Calculated properties

formula	space group	method	theoretical VBM–CBM gap [eV]
tetragonal B2CSe	No. 122	HSE06	1.59